First-principles data

[DFT-PBEsol] ZrRe2 (P63/mmc): conventional cell volume (12 atoms) = 204.6 Å³
[DFT-PBEsol] YSc3Cu4Si4 (C2/m): unit cell volume = 385.7 Å³, number of formula units Z = 2
[r2SCANh] CaMgAuI5 (C2/m): conventional cell volume = 1277 Å³, number of formula units Z = 4, volume per atom = 39.92 Å³
[DFT-r2SCAN] double perovskite Ba2CoMoO6: unit cell volume (40 atoms) = 523.1 Å³, volume per atom = 13.08 Å³
[DFT-PBEsol] In4SbPBi2 (I-4): cell volume V = 536.0 Å³, number of formula units Z = 2
[DFT-PBEsol] Ta2InC (P63/mmc): unit cell volume = 122.3 Å³, number of atoms in the cell = 8
[DFT-HSE06] ZnSbAs (I212121): unit-cell volume = 293.0 Å³, number of atoms in the cell = 12
[DFT-PBEsol] In2AlSb3 (P-3m1): volume of the unit cell (6 atoms) = 155.9 Å³, volume per atom = 25.99 Å³
[DFT-PBEsol] Sc3In3YN7 (R3m): unit cell volume (hexagonal axes) = 511.8 Å³, number of atoms in the cell = 42
[DFT (LDA)] aragonite-type BaCO3: cell volume V (Z = 4) = 284.0 Å³
[PET-OMat-S (machine-learned potential)] Ti7Mo (P4/mmm): unit cell volume = 135.3 Å³, number of atoms in the cell = 8
[PBE+D3(BJ)] Al2B2N2AsP (Pmm2): unit cell volume (Z = 1) = 116.1 Å³
[DFT-PBEsol] Cs2RbKCl4 (P2/m): cell volume V (8 atoms) = 293.8 Å³
[r2SCAN+U] CoF2 (Pa-3): unit cell volume (12 atoms) = 129.0 Å³
[MACE-MPA-0 (a learned potential that was trained on PBE), at its own relaxed structure and not DFT's] cryolite (Na3AlF6): conventional cell volume = 245.6 Å³, number of atoms in the cell = 20
[r2SCAN+D3(BJ)] NbTaMo7 (Fmm2): volume of the unit cell (36 atoms) = 571.8 Å³
[DFT (LDA)] nickeline (NiAs) (P63/mmc): volume of the unit cell = 53.99 Å³, number of formula units Z = 2, volume per atom = 13.50 Å³
[DFT-PBEsol] PtCu2 (I4/mmm): unit cell volume (6 atoms) = 76.19 Å³
[EAM (force field)] Ti3Pd5 (P4/mmm) (remark: doubtful: it relaxed to a cell whose proportions differ from the given one's by over 8%): cell volume V = 131.1 Å³, number of atoms in the cell = 8
[r2SCANh] Zn5Ge4Ta2O18 (R-3): volume of the conventional unit cell (hexagonal axes, 87 atoms) = 897.8 Å³
[DFT-PBEsol] Sc3In3GaN7 (R3m): unit cell volume (hexagonal axes) = 483.0 Å³, number of atoms in the cell = 42, volume per atom = 11.50 Å³
[DFT-PBE] HfSiZr2O8 (I-42m): volume of the conventional unit cell (24 atoms) = 260.6 Å³
[r2SCAN+rVV10] CuPt-ordered GaAlAs2: cell volume V (hexagonal axes) = 271.6 Å³, number of formula units Z = 3, volume per atom = 22.63 Å³
[LDA+U] cubic TiS2 (Fd-3m): volume of the unit cell = 893.0 Å³, number of atoms in the cell = 48
[DFT (LDA)] Hf2SnS4TeSe (Cm): cell volume V = 430.8 Å³, number of formula units Z = 2, volume per atom = 23.93 Å³
[DFT-r2SCAN] Cs4TiO4 (P42/nmc): unit cell volume (18 atoms) = 435.6 Å³
[r2SCAN+U] VO (Cmcm): volume of the unit cell (16 atoms) = 160.2 Å³, volume per atom = 10.01 Å³
[MACE-MPA-0 (machine-learned potential)] Mn4PSb2As (Pm): unit cell volume = 129.8 Å³, number of atoms in the cell = 8
[DFT-PBEsol] Al2SiO5 (Cmcm): volume of the unit cell = 297.2 Å³, number of formula units Z = 4
[GFN1-xTB (tight binding)] Ga6AlInAs7Sb (Cm): unit cell volume = 778.5 Å³, number of atoms in the cell = 32, volume per atom = 24.33 Å³
[DFT-PBEsol] antifluorite Na2Te: cell volume V (12 atoms) = 381.8 Å³, volume per atom = 31.81 Å³
[PBE+D3(BJ)] SbIn (C2/m): volume of the conventional unit cell = 105.5 Å³, number of atoms in the cell = 4, volume per atom = 26.37 Å³